Computed values

At the hybrid DFT (HSE06) level, Si on Ga's site in Ga2SbAs (I-42d) shows a transition level above valence band (+1/0) of 1.07 eV and a transition level below conduction band (+1/0) of 0.00 eV.
According to r2SCAN+rVV10 with HSE06 band edges, In_Zn in ZnAlSbTe (R3m) has a transition level above valence band (+1/-1) of 1.54 eV and a transition level below conduction band (+1/-1) of 0.51 eV.
At the DD-RSH-CAM level, La on Ti's site in tetragonal BaTiO3 (P4mm) (remark: further charges may be stable; By its imaginary polar vibration the perfect crystal would distort at 0 K, and these numbers are for the undistorted form) shows a transition level above valence band (0/-1) of 1.06 eV and a transition level below conduction band (0/-1) of 3.28 eV.
At the r2SCAN with HSE06 band edges level, Dy_Sr in Ba2SrO3 (Immm) (remark: further charges may be stable; 4f levels left out) shows a transition level above valence band (+1/0) of 3.54 eV and a transition level below conduction band (+1/0) of 0.00 eV.